DFT results

Crystal; Symmetry; Case; Method; Remark; Result
tetragonal AuCoSr2N; No. 123; -; r2SCAN; -; "electric field gradient V_zz at N -2.51 ×10²¹ V/m²; asymmetry parameter η of the N EFG tensor 0.00; N NQCC (absolute value) 1.24 MHz; highest N NQR frequency 0.932 MHz"
BaYBSe4; P21/m; -; r2SCAN+rVV10; -; "E_hull 39 meV per atom; E_coh 4.94 eV per atom; density 5.26 g/cm^3"
monoclinic C10H10Br4N2Pt; No. 12; -; rVV10; -; "density 3.267 g/cm^3; mean NN distance 1.364 Å; a-axis lattice constant 10.34 Å; cell length b 12.23 Å; unit-cell parameter c 6.824 Å; β angle of the conventional unit cell 127.5 degrees"
rhombohedral Au6SrGe (11-20); No. 166; 17.1 Å thick film; v2-sregTM; -; vacuum work function 4.77 eV
rhombohedral PtMnO3; No. 148; -; HSE06; -; "calculated minimum direct band gap 2.906 eV; highest spin magnetic moment among all atomic sites 4.288 Bohr magnetons"
monoclinic ZnGaInO4; No. 10; Hf_In-W_In, atomically ordered alloy; HSE06; Hf_In–W_In(+4) may not be converged; "E(3+/4+) - E_VBM 1.87 eV; E_CBM - E(3+/4+) 1.11 eV"
monoclinic Li3MoP2O8; No. 12; -; r2SCAN+U; -; VB1–VB2 splitting in the spin channel of the VBM 0.03 eV
orthorhombic AuNa2RbO2; No. 58; -; r2SCAN; -; "mean phonon frequency ⟨ω⟩ for Rb atoms 81 cm^-1; mean phonon frequency ⟨ω⟩ for Na atoms 197 cm^-1; mean phonon frequency ⟨ω⟩ for Au atoms 94 cm^-1; mean phonon frequency ⟨ω⟩ for O atoms 351 cm^-1"
orthorhombic Fe6Ti5Sc; No. 71; 57Fe nuclear gamma resonance (NGR) spectrum; r2SCAN; -; average isomer shift relative to α-Fe -0.26 mm/s
cubic AlTl2KF6; No. 225; -; r2SCAN; -; "electric field gradient V_zz at K 0.00 ×10²¹ V/m²; electric field gradient V_zz at Tl 0.00 ×10²¹ V/m²; electric field gradient V_zz at Al 0.00 ×10²¹ V/m²; electric field gradient V_zz at F 4.75 ×10²¹ V/m²; asymmetry parameter η of the F EFG tensor 0.00"
monoclinic BaHfP2O8; No. 12; -; HSE06; -; calculated VBM–CBM gap 6.82 eV
trigonal ZrWSe3Te; No. 164; -; r2SCAN+rVV10; -; density of states within about 0.4 eV of the Fermi energy 0.235 states/eV per atom
hexagonal Ga2Au2Mg; No. 194; -; r2SCAN; -; "real part of the relative permittivity at 633 nm -17; imaginary part of the dielectric function at 633 nm 17"
TiP3O9; Cc; -; r2SCAN+U shifted to the HSE06 gap; -; "threshold energy for direct absorption of 1 per micrometer 3.24 eV; calculated absorption onset energy minus bandgap 0.13 eV; threshold energy for direct absorption of 10 per micrometer 6.43 eV; 589 nm absorption coefficient due to k-conserving transitions 0.00 per μm; theoretical maximum power conversion efficiency of a 0.5 μm thick solar cell from direct absorption 1.1 %"
P4/mmm NbRu(111) on Pmna PdP2O6(210); -; -; r2SCAN+rVV10; -; "minimum interfacial distance 2.03 Å; interface dipole -3.58 eV"
triclinic K2Fe(SO4)2·2H2O; No. 2; -; r2SCAN+U; -; "Bader volume averaged over K sites 19.4 Å3; Bader volume averaged over Fe sites 9.7 Å3; Bader volume averaged over H sites 1.9 Å3; Bader volume averaged over S sites 3.6 Å3; Bader volume averaged over O sites 16.0 Å3"
rhombohedral Ge4As2Te7; No. 166; -; r2SCAN+rVV10; -; "Bader volume averaged over Ge sites 19.7 Å3; Bader volume averaged over As sites 21.1 Å3; Bader volume averaged over Te sites 32.9 Å3"
monoclinic TbNd2Rb3O6; No. 12; -; r2SCAN; -; "O 2p orbital occupancy per atom 5.0; barycentre of the filled part of the O 2p band referenced to the valence band edge E_v -0.92 eV"
monoclinic BiKrF7; No. 14; -; r2SCAN+rVV10; -; "E_hull 0.0 meV per atom; E_coh 2.35 eV per atom; density 4.83 g/cm^3; DFT+SOC formation energy -1.320 eV per atom"
Y3WB7; Cmcm; -; r2SCAN; "has imaginary modes; without LO-TO splitting"; highest-frequency Γ mode without LO–TO splitting 766 cm^-1
orthorhombic CdMg2TeSe2; No. 36; -; r2SCAN+rVV10; -; bulk modulus 47 GPa
orthorhombic InNi2P (001); No. 59; spin-unpolarized; PBEsol; -; vacuum work function 3.81 eV
AgZnPO4; P21/c; -; r2SCAN; -; "electric field gradient V_zz at Ag -7.75 ×10²¹ V/m²; asymmetry parameter η of the Ag EFG tensor 0.56; electric field gradient V_zz at Zn -0.81 ×10²¹ V/m²; asymmetry parameter η of the Zn EFG tensor 0.85; Zn NQCC (absolute value) 2.40 MHz; highest Zn NQR frequency 0.651 MHz"
tetragonal InAg5Ca; No. 119; -; r2SCAN; -; "Im ε_inter at ħω = 0.5 eV 104; Im ε_inter at ħω = 0.75 eV 58; Im ε_inter at ħω = 1 eV 40; Im ε_inter at ħω = 1.25 eV 38; Im ε_inter at ħω = 1.5 eV 19; Im ε_inter at ħω = 2 eV 7.6"
Ag; Cm; -; r2SCAN+rVV10; -; formation energy 0.04 eV per atom
film of cubic ZnSe(110) on orthorhombic SrZnO2(001); -; -; r2SCAN+rVV10; -; "ideal work of separation (W_sep) 1.35 J/m^2; minimum interfacial distance 1.96 Å; interface dipole 1.36 eV"
Ac6PuO12; R-3; -; r2SCAN+U; -; saturation magnetization 0.067 T
tetragonal GaPt9Zr2; No. 123; -; r2SCAN; -; "real part of the relative permittivity at 633 nm 11; imaginary part of the dielectric function at 633 nm 36"
tetragonal PdMnZr4; No. 124; -; r2SCAN; -; "partial DOS of Zr 4d states at E_F per eV and Zr atom 1.02; partial DOS of Mn 3d states at E_F per eV and Mn atom 0.36; partial DOS of Pd 4d states at E_F per eV and Pd atom 0.14"
rhombohedral Al4Pt2Fe; No. 166; -; r2SCAN; -; "avg. Bader charge (Fe) -0.34 e; avg. Bader charge (Pt) -3.83 e; avg. Bader charge (Al) 2.00 e"
monoclinic Sn2Ge3Se6; No. 5; -; PET-MAD-S 1.6 (machine-learned potential); -; formation energy -0.26 eV per atom
trigonal Nb4HfSe7Te3; No. 156; -; rev-vdW-DF2; -; volume 23.6 Å^3/atom